Calculated properties

glassy (Nb2O5)0.786(TiO2)0.214 by r2SCAN+rVV10 (remark: a learned potential made the glass) => average coordination number of the cations 5.531, average bond length 1.954 Å, per-atom formation energy -2.884 eV atom⁻¹